[SevenNet-l3i5 (machine-learned potential)] Ta2O5 in I4/mmm: conventional cell volume (14 atoms) = 269.9 Å³
[PBEsol] HfSi6C3Ge4 in R3m: unit cell volume (hexagonal axes) = 704.1 Å³, number of atoms in the cell = 42
[PET-MAD-S 1.6 (machine-learned potential)] BaHI in P4/nmm: cell volume V (6 atoms) = 173.9 Å³
[r²SCAN] AcHCl2 in P2_1/m: conventional cell volume = 194.7 Å³, number of atoms in the cell = 8
[r²SCAN] Cd14SnSe16 in Cm: cell volume V = 1796 Å³, number of atoms in the cell = 62, volume per atom = 28.96 Å³
[MACE-MPA-0 (machine-learned potential)] L12 TaIr3: volume of the unit cell (Z = 1) = 60.46 Å³
[PBEsol] wurtzite ZnS: unit cell volume (Z = 2) = 77.00 Å³, volume per atom = 19.25 Å³
[r²SCAN] ThCuSnH in P-3m1: unit-cell volume (8 atoms) = 144.6 Å³
[r²SCAN] Na4SrSi3O9 in R32: unit-cell volume (hexagonal axes, 51 atoms) = 659.9 Å³
[PBEsol] GaAlS3 in R3c: unit cell volume (hexagonal axes, 30 atoms) = 528.9 Å³
[r2SCAN-L] AgCu2InBi2 in P-4m2: unit-cell volume = 136.4 Å³, number of formula units Z = 1, volume per atom = 22.73 Å³
[r2SCAN+rVV10] Pb5Bi2Te8 in P-3m1: cell volume = 516.0 Å³, number of atoms in the cell = 15
[r²SCAN] LiScRuGe in F-43m: unit cell volume = 237.9 Å³, number of atoms in the cell = 16
[r²SCAN] LiAl4 in Cmmm: unit-cell volume (20 atoms) = 320.2 Å³
[PET-MAD-S 1.6 (machine-learned potential)] Li6Mg5Al in P3m1: unit-cell volume = 241.8 Å³, number of formula units Z = 1
[r2SCAN+rVV10] Np(PO4)F2 in Pmmn: volume of the conventional unit cell (16 atoms) = 269.0 Å³
[PET-OMAD-S (machine-learned potential)] MgSiP2 in Pna2_1: unit cell volume = 333.6 Å³, number of formula units Z = 4
[WC] BaNiCuSi in P63mc: conventional cell volume = 159.4 Å³, number of formula units Z = 2
[PBEsol] CuNiSn in I4/mmm: volume of the unit cell (Z = 4) = 172.7 Å³
[SevenNet-l3i5 (machine-learned potential)] Ir5Pt in P4/mmm: volume of the unit cell (Z = 1) = 88.78 Å³, volume per atom = 14.80 Å³
[PBEsol] LaV2BiO6 in R32: volume of the unit cell (hexagonal axes) = 349.5 Å³, number of formula units Z = 3
[r²SCAN] La2Ge2Se in R-3m: volume of the unit cell (hexagonal axes) = 391.2 Å³, number of atoms in the cell = 15, volume per atom = 26.08 Å³
[LDA] LaPd4Ag in F-43m: unit cell volume (24 atoms) = 416.0 Å³, volume per atom = 17.34 Å³
[r2SCAN+U+rVV10] Mg2VO3 in Immm: volume of the unit cell = 114.0 Å³, number of atoms in the cell = 12